According to r2SCAN, Sr2Mg5Zn12 in R-3m has a hull distance of 57 meV/atom, a cohesive energy of 1.71 eV/atom, a DOS at EF of 0.33 per eV per atom, an unrenormalized Sommerfeld coefficient γ0 of 14.6 mJ/(mol K²) and a crystal density of 5.05 g/cm³.

According to r2SCAN, Ca₃La₃Ni₄ intermetallic in Amm2, #38 has a hull distance of 79 meV/atom, a cohesive energy of 3.78 eV/atom, a DOS at EF of 0.74 per eV per atom, an unrenormalized Sommerfeld coefficient γ0 of 17.4 mJ/(mol K²) and a crystal density of 5.14 g/cm³.

At the r2SCAN level, CuNbSe2 in P63mc shows a hull distance of 65 meV/atom, a cohesive energy of 4.55 eV/atom, a DOS at EF of 0.03 per eV per atom, an unrenormalized Sommerfeld coefficient γ0 of 0.28 mJ/(mol K²) and a crystal density of 6.92 g/cm³.

According to PBEsol+DMFT, the cobalt aluminum germanide Co₃Al₂Ge in Cmmm, #65 (in the Co₃Ga₂Ge lattice) has a Sommerfeld coefficient γ of 31.902 mJ/(mol K²).

According to r2SCAN, Zr₂Au₆In intermetallic in C2/m, #12 has a hull distance of 32 meV/atom, a cohesive energy of 4.30 eV/atom, a DOS at EF of 0.29 per eV per atom, an unrenormalized Sommerfeld coefficient γ0 of 6.21 mJ/(mol K²), a crystal density of 14.49 g/cm³ and a DFT+SOC formation energy of -0.512 eV/atom.

According to r2SCAN, HfNb₂Mo intermetallic in P4/mmm, #123 has a hull distance of 58 meV/atom, a cohesive energy of 6.23 eV/atom, a DOS at EF of 1.19 per eV per atom, an unrenormalized Sommerfeld coefficient γ0 of 11.20 mJ/(mol K²), a crystal density of 10.42 g/cm³ and a DFT+SOC formation energy of -0.020 eV/atom.

According to r2SCAN, Ag₄Au₅Al intermetallic in P4/mmm, #123 has a hull distance of 14 meV/atom, a cohesive energy of 3.36 eV/atom, a DOS at EF of 0.24 per eV per atom, an unrenormalized Sommerfeld coefficient γ0 of 5.7 mJ/(mol K²), a crystal density of 14 g/cm³ and a DFT+SOC formation energy of -0.138 eV/atom.

At the r2SCAN level, Fe₂TaGa intermetallic in Fm3̄m, #225 shows a hull distance of 56 meV/atom, a cohesive energy of 5.18 eV/atom, a DOS at EF of 0.40 per eV per atom, an unrenormalized Sommerfeld coefficient γ0 of 3.76 mJ/(mol K²), a crystal density of 11.3 g/cm³ and a DFT+SOC formation energy of -0.152 eV/atom.

At the PBEsol level, LaVO4 in Pban shows a lowest Γ-point phonon frequency excluding acoustic modes (imaginary reported as negative) of 92.63 cm⁻¹, an isobaric heat capacity Cp at T = 300 K of 115.38 J/(mol K) and an entropy at 298.15 K of 122.52 J/(mol K).

At the r2SCAN+rVV10 level, a-Ge–As–Se (7 at.% Ge, 15 at.% As and 78 at.% Se) (remark: a learned potential made the glass) shows a vibrational contribution to the entropy at 300 K of 5.15 k_B per atom and a ZPE of 25.9 meV/atom.

At the r2SCAN level, NiPdAu intermetallic in Cmcm, #63 shows a hull distance of 77 meV/atom, a cohesive energy of 4.06 eV/atom, a DOS at EF of 0.53 per eV per atom, an unrenormalized Sommerfeld coefficient γ0 of 3.78 mJ/(mol K²), a crystal density of 13.71 g/cm³ and a DFT+SOC formation energy of 0.000 eV/atom.

At the r2SCAN+U level, the cerium hafnium oxide Ce₃HfO₇ in Cmcm, #63 shows a hull distance of 7 meV/atom, a DOS at EF of 1.13 per eV per atom, an unrenormalized Sommerfeld coefficient γ0 of 29.4 mJ/(mol K²), a crystal density of 7.34 g/cm³ and a DOS at EF with SOC of 1.14 per eV per atom.